r2SCAN+rVV10 predicts that LaBiS (P4/nmm) has a shear modulus of 41.9 GPa, a Young's modulus of 104 GPa, a Poisson ratio of 0.25, a density of 7.59 g/cm³, a hydrostatic bulk modulus of 68.1 GPa and a universal anisotropy index of 0.66.
r2SCAN+rVV10 predicts that BaMg2Bi2 (P-3m1) has a shear modulus of 24.8 GPa, a Young's modulus of 60.8 GPa, a Poisson ratio of 0.22, a density of 5.93 g/cm³, a hydrostatic bulk modulus of 36.8 GPa and a universal anisotropy index of 0.39. Measurements on it find a density of 5.95 g/cm³ (Al2CaSi2 type, X-ray density).
r2SCAN+rVV10 gives Ba2AgAs (Fm-3m) a shear modulus of 22.9 GPa, a Young's modulus of 56.9 GPa, a Poisson ratio of 0.24, a density of 6.00 g/cm³, a hydrostatic bulk modulus of 36.9 GPa and a universal anisotropy index of 0.08.
r2SCAN predicts that Ca3Ni8In (R3m) has a shear modulus of 50.5 GPa, a Young's modulus of 132 GPa, a Poisson ratio of 0.31, a density of 6.68 g/cm³, a hydrostatic bulk modulus of 113 GPa and a universal anisotropy index of 0.17.
r2SCAN predicts that Ba4Sr3Zn (P4/mmm) has a shear modulus of 7.0 GPa, a Young's modulus of 17.7 GPa, a Poisson ratio of 0.26, a density of 3.35 g/cm³, a hydrostatic bulk modulus of 12.2 GPa and a universal anisotropy index of 3.0.
r2SCAN+rVV10 predicts that ordered Mg0.75Zn0.25S (P-43m) has a shear modulus of 23 GPa and a Young's modulus of 62 GPa.
r2SCAN gives HfW2GaC2 (P63/mmc) a shear modulus of 124 GPa and a Young's modulus of 319 GPa.
r2SCAN+rVV10 predicts that SmBr3 (Cmcm) has a shear modulus of 15.2 GPa, a Young's modulus of 38.2 GPa, a Poisson ratio of 0.26, a density of 5.56 g/cm³, a hydrostatic bulk modulus of 22.2 GPa and a universal anisotropy index of 1.9. As measured, SmBr3 (Cmcm) has a density of 5.4 g/cm³ (rhombic).